[HSE06+D3(BJ)] PtSn2Ta2S10 (space group #164), at the lattice parameters of PtSn2V2S10: DOS near E_F (about ±0.4 eV) = 0.185 states/eV per atom
[EV93] Ti6NbAl5 (space group #10): DOS near E_F (about ±0.4 eV) = 0.827 states/eV per atom
[revPBE+D3] zinc-blende beryllium sulphide: formation enthalpy = -1.1 eV atom⁻¹; vs expt.: formation enthalpy = -56.1 kcal/mol (sphalerite, powder)
[r²SCAN] HfCrRh14 (space group #123): formation enthalpy = -0.2 eV atom⁻¹
[LDA] In2GaN3 (space group #164), +0.75% [0001] uniaxial strain: computed band gap = 0.4 eV
[r2SCAN+rVV10] (210)-oriented simple cubic antimony surface, terminated by a half layer of Sb over Sb: surface energy σ = 0.5 J m⁻²
[r²SCAN] Sc2MgGa3 (space group #69): CIELAB lightness L* = 78, a* value = 0.00, b* value = 1, chroma in the CIE L*a*b* colour space = 1
[HSE06 + SOC] CuGePS (space group #160): thermopower S (undoped, T = 300 K) = -361 μV/K, thermopower S (undoped, T = 600 K) = -219 μV/K, thermopower S (undoped, T = 900 K) = -177 μV/K